Task: estimate the DFT (PBEsol) result for PtAuAg2 [R-3m, No. 166].
Answer: volume per atom 16.1 Å^3/atom

Task: estimate the r²SCAN+rVV10 result for ZrSe2 [P6_3mc, No. 186].
Answer: volume per atom 26.0 Å^3/atom